First-principles data

Formula; Symmetry; Theory; Resistivity times mean free path along worst axis [×10⁻¹⁶ Ω m²]; Spin polarisation of current [%]
Zr₅Zn₂Sb; I4/mcm; r2SCAN; 32.3; 26